{"compound": "K2BaNpTe4", "space_group": "P2/m", "method": "r²SCAN+rVV10", "hole effective mass along a [mₑ]": 0.44, "hole eff. mass (b direction) [mₑ]": 2.9, "effective hole mass along the ab-plane normal [mₑ]": 39}
{"compound": "ScGdBr6", "space_group": "C2", "method": "r²SCAN+rVV10", "hole effective mass at 3 degrees from the direction perpendicular to the ab plane [mₑ]": 0.70, "mh* (3° from a) [mₑ]": 3.2, "hole eff. mass (b direction) [mₑ]": 5.9}
{"compound": "PdMn2Cl8", "space_group": "C2/m", "method": "r²SCAN+U+rVV10", "hole eff. mass (b direction) [mₑ]": 17, "hole effective mass at 2 degrees from the direction perpendicular to the ab plane [mₑ]": 19}
{"compound": "Y2SiI2", "space_group": "R-3m", "method": "r²SCAN+rVV10", "effective hole mass parallel to the ab plane [mₑ]": 0.62, "hole effective mass along c [mₑ]": 10}
{"compound": "PuCsH2Br8", "space_group": "P-1", "method": "r²SCAN+rVV10", "hole effective mass at 21° from the normal to the ac plane [mₑ]": 4.4, "hole mass along an axis tilted 19° from [110] [mₑ]": 5.8, "hole effective mass at 14 degrees from the direction perpendicular to the ab plane [mₑ]": 13}
{"compound": "ZnHg3Cl8", "space_group": "R-3m", "method": "r²SCAN+rVV10", "effective hole mass parallel to the ab plane [mₑ]": 2.3, "hole effective mass along c [mₑ]": 2.4}
{"compound": "S2Cl2", "space_group": "Fdd2", "method": "r²SCAN+rVV10", "hole eff. mass (b direction) [mₑ]": 4.8, "hole effective mass along c [mₑ]": 6.4, "hole effective mass along a [mₑ]": 12}
{"compound": "K3ScTe3", "space_group": "C2/m", "method": "r²SCAN+rVV10", "mh at 18° to the (100) plane normal [mₑ]": 1.8, "hole eff. mass (b direction) [mₑ]": 2.3, "hole eff. mass (18° from c) [mₑ]": 11}
{"compound": "CsSnIBr2", "space_group": "P4/mmm", "method": "r²SCAN+rVV10", "effective hole mass parallel to the ab plane [mₑ]": 0.063, "hole effective mass along c [mₑ]": 0.030}
{"compound": "C8H7NO2S", "space_group": "P21/c", "method": "r²SCAN+rVV10", "hole eff. mass (2° from c) [mₑ]": 2.3, "mh at 2° to the (100) plane normal [mₑ]": 27, "hole eff. mass (b direction) [mₑ]": 28}
{"compound": "CoFrF6", "space_group": "P-1", "method": "r²SCAN+U", "hole mass along an axis tilted 12° from [111] [mₑ]": 2.9, "hole mass along an axis tilted 15° from [01−1] [mₑ]": 7.0, "hole mass along an axis tilted 18° from [1−10] [mₑ]": 19}
{"compound": "defect chalcopyrite HgGa2Se4", "space_group": "I-4", "method": "r²SCAN+rVV10", "effective hole mass parallel to the ab plane [mₑ]": 0.69, "hole effective mass along c [mₑ]": 0.73}
{"compound": "VNaCs2O4", "space_group": "P21/m", "method": "r2SCAN", "hole eff. mass (b direction) [mₑ]": 4.9, "mh at 7° to the (100) plane normal [mₑ]": 8.5, "hole eff. mass (7° from c) [mₑ]": 24}
{"compound": "SrCeAs2O8", "space_group": "I-4", "method": "r2SCAN", "effective hole mass parallel to the ab plane [mₑ]": 9.6, "hole effective mass along c [mₑ]": 13}
{"compound": "C9H11FN2O3", "space_group": "P-1", "method": "r²SCAN+rVV10", "mh* (8° from a) [mₑ]": 4.7, "hole eff. mass (2° from c) [mₑ]": 18}
{"compound": "SnZnO3", "space_group": "Pnma", "method": "r2SCAN", "hole effective mass along a [mₑ]": 3.9, "hole eff. mass (b direction) [mₑ]": 4.0, "hole effective mass along c [mₑ]": 10}